DFT results

[PBEsol+DMFT at 600 K with a fixed double counting] Mn₃NiSi₄ [P2₁], double counting: fixed, bands: pbesol, kelvin: 600: magnetic-ion share of the DMFT DOS at the gap edge where that share is smaller (0 if gapless or if a wide band sets the gap) = 0.00 %, electronic heat capacity coefficient by DMFT = 37.6 mJ/(mol K²)